When Zr₂CoRh in P2₁/m is calculated with r²SCAN, the ω_p is 2.25 eV, the rms electron group velocity at E_F is 2.61 ×10⁵ m/s, the product of resistivity and mean free path is 26.8 ×10⁻¹⁶ Ω m², the minimum plasma energy ħω_p is 2.00 eV, the plasma frequency along the direction where it is highest is 2.47 eV and the resistivity × MFP along the best axis is 22.1 ×10⁻¹⁶ Ω m².
We ran r²SCAN with HSE06 band edges on lithium at the calcium position in Ca₄TiN₄ in P1̄ (2i, frac. coords. 0.26 0.77 0.52, growth conditions minimizing the defect's E_form) (remark: further charges may be stable) and found that its ΔE_f(q = +1) with the Fermi energy at the VBM is 1.62 eV, its ΔE_f(q = 0) with the Fermi energy at the VBM is 1.89 eV and its ΔE_f(q = -1) with the Fermi energy at the VBM is 2.31 eV.
When the interface of Si₁₋ₓGeₓ (x = 0.96875) with Si₁₋ₓGeₓ (x = 0.1875), pseudomorphic on Si(001) is calculated with HSE06 + spin-orbit coupling, the conduction band lineup (second layer measured from the first layer) is -0.320 eV, the valence band lineup (first layer measured from the second layer) is 0.818 eV, the calculated bandgap of the first layer is 0.483 eV and the calculated bandgap of the second layer is 0.980 eV.
When CuV₂Se₄ in Fd3̄m is calculated with r²SCAN, the formation enthalpy is -0.77 eV/atom.
When NiCoGeO₄ in Imma is calculated with r²SCAN+U, the average phonon frequency of the Ni atoms is 230 cm⁻¹, the average phonon frequency of the Co atoms is 224 cm⁻¹, the average phonon frequency of the Ge atoms is 293 cm⁻¹ and the average phonon frequency of the O atoms is 473 cm⁻¹.
We ran r²SCAN+rVV10 on the Mg(0001)/PbI₂(0001) [4H polytype] interface and found that its closest atomic contact across the interface is 3.47 Å and its interface dipole potential step ΔV is 0.0304 eV.
We ran r²SCAN with HSE06's shift on amorphous Sb40Se46S14 (remark: a learned potential made the glass; this method failed a lab check: Tauc gap, between like materials) and found that its calculated optical band gap E_g from the Tauc plot is 1.55 eV.
We ran r²SCAN+rVV10 on BaPd2Sn in Pmmn and found that its elastic shear modulus is 18 GPa and its modulus of elasticity is 50 GPa.
When a MgGeAs₂(100)/ZnO(101̄0) stack is calculated with r²SCAN+rVV10 with HSE06 band edges, the valence band lineup (film measured from the substrate) is 2.45 eV and the conduction band lineup (film measured from the substrate) is 1.44 eV.
When PdAg₄Sn in C2/m is calculated with optB88-vdW, the density of states within about 0.2 eV of the Fermi energy is 0.309 states/eV per atom.
When Li2TlHgF8 in I-4m2 is calculated with r²SCAN shifted to the HSE06 gap, the long-wavelength limit of the optical refractive index n_∞ is 1.88, the optical permittivity ε_opt is 3.54, the 589 nm refractive index is 1.75, the birefringence Δn at long wavelengths is 0.473, the birefringence value (Δn) at λ = 589 nm is 0.155 and the direct optical absorption onset E_onset at 1 μm⁻¹ is 1.87 eV.
We ran HSE06 on Ce on Zr's site in amorphous Zr2Al2O7 (remark: this method failed its lab check; a learned potential made the glass; the carrier often lies away from the defect) and found that its site-to-site spread (1σ) of the (+1/0) transition level above the valence band maximum is 0.24 eV.
When Rb₂MnTe₂ in Ibam is calculated with r²SCAN+rVV10, the absolute local spin moment on Mn including SOC is 4.31 μ_B.
When Sc₄CuAuC₂ in P6̄m2 is calculated with r²SCAN, the free-carrier plasma energy without interband screening is 2.92 eV, the minimum unscreened plasma energy over polarizations is 2.22 eV, the first (lowest) plasmon energy is 12.74 eV, the absorptance averaged over the solar spectrum in the opaque limit is 51 %, the daylight transmission at 10 nm thickness is 19 % and the spectral width of the hyperbolic regime is 0.00 eV.
When the Cu(100)/MnF₂(100) interface is calculated with r²SCAN+rVV10 (remark: this method failed a lab check: work of separation), the work of separation is 0.736 J/m^2.
When Ba₂Ti₃Ir₄O₁₈ in P2₁/c is calculated with HSE06, the size of the largest magnetic moment inside any iridium atomic sphere is 0.69 μ_B and the size of the largest magnetic moment inside any oxygen atomic sphere is 0.15 μ_B.